{"formula": "AgAsS2O8", "sg": "R-3", "xc": "r2SCAN", "energy above the convex hull [meV/atom]": 73, "cohesive energy per atom [eV/atom]": 3.97, "ρ_calc [g/cm^3]": 4.24}
{"formula": "potassium cobalt rhodium selenide K3CoRh2Se6", "sg": "C2/m", "xc": "r2SCAN", "energy above the convex hull [meV/atom]": 37, "cohesive energy per atom [eV/atom]": 3.59, "ρ_calc [g/cm^3]": 5.30}
{"formula": "MnTe2O5", "sg": "P4_2/nbc", "xc": "r²SCAN+U", "energy above the convex hull [meV/atom]": 3, "ρ_calc [g/cm^3]": 5.14, "DFT+SOC formation energy [eV/atom]": -1.423}
{"formula": "C9H7Mo2N7O6", "sg": "P-1", "xc": "r²SCAN+rVV10", "energy above the convex hull [meV/atom]": 240, "cohesive energy per atom [eV/atom]": 5.25, "ρ_calc [g/cm^3]": 2.46}
{"formula": "RbKP3", "sg": "Fmmm", "xc": "r²SCAN+rVV10", "energy above the convex hull [meV/atom]": 0.0, "cohesive energy per atom [eV/atom]": 3.04, "ρ_calc [g/cm^3]": 2.43}
{"formula": "OsLiO2F2", "sg": "P2_1/c", "xc": "r2SCAN", "energy above the convex hull [meV/atom]": 9, "cohesive energy per atom [eV/atom]": 4.85, "ρ_calc [g/cm^3]": 6.90, "DFT+SOC formation energy [eV/atom]": -1.999}
{"formula": "sodium niobium fluoride Na3NbF8", "sg": "C2/c", "xc": "r2SCAN", "energy above the convex hull [meV/atom]": 0.0, "cohesive energy per atom [eV/atom]": 4.66, "ρ_calc [g/cm^3]": 3.57}
{"formula": "C6H16N6O6", "sg": "P2_1/c", "xc": "r²SCAN+rVV10", "energy above the convex hull [meV/atom]": 105, "cohesive energy per atom [eV/atom]": 4.38, "ρ_calc [g/cm^3]": 1.59}
{"formula": "magnesium iron tungsten oxide Mg2FeWO6", "sg": "P1", "xc": "r²SCAN+U", "energy above the convex hull [meV/atom]": 30, "ρ_calc [g/cm^3]": 5.96}
{"formula": "Cu2FeInSe4", "sg": "I-42m", "xc": "r2SCAN", "energy above the convex hull [meV/atom]": 32, "cohesive energy per atom [eV/atom]": 3.56, "ρ_calc [g/cm^3]": 5.57}
{"formula": "ZnPb2TeO6", "sg": "C2/m", "xc": "r2SCAN", "energy above the convex hull [meV/atom]": 33, "cohesive energy per atom [eV/atom]": 3.94, "ρ_calc [g/cm^3]": 9.07, "DFT+SOC formation energy [eV/atom]": -1.223}
{"formula": "NpCs2Br5Cl", "sg": "I4mm", "xc": "r²SCAN+rVV10", "energy above the convex hull [meV/atom]": 3, "cohesive energy per atom [eV/atom]": 3.70, "ρ_calc [g/cm^3]": 4.80, "DFT+SOC formation energy [eV/atom]": -2.010}
{"formula": "radium lead bromide RaPb3Br8", "sg": "Pm-3m", "xc": "r²SCAN+rVV10", "energy above the convex hull [meV/atom]": 55, "cohesive energy per atom [eV/atom]": 3.27, "ρ_calc [g/cm^3]": 5.97, "DFT+SOC formation energy [eV/atom]": -1.285}
{"formula": "Eu2GeO7C", "sg": "P-1", "xc": "r2SCAN", "energy above the convex hull [meV/atom]": 0.0, "cohesive energy per atom [eV/atom]": 5.68, "ρ_calc [g/cm^3]": 6.02}
{"formula": "SrPdO5As", "sg": "C2/c", "xc": "r2SCAN", "energy above the convex hull [meV/atom]": 71, "cohesive energy per atom [eV/atom]": 4.53, "ρ_calc [g/cm^3]": 5.13}
{"formula": "ZnRu2(NH3)6Br7", "sg": "P21/m", "xc": "r²SCAN+rVV10", "energy above the convex hull [meV/atom]": 28, "cohesive energy per atom [eV/atom]": 3.38, "ρ_calc [g/cm^3]": 3.38}